First-principles data

## Sc$_2$Te$_2$O$_6$ClF [Pm]
SevenNet-l3i5+D3(BJ) (machine-learned potential) results
E$_f$: -2.19 eV per atom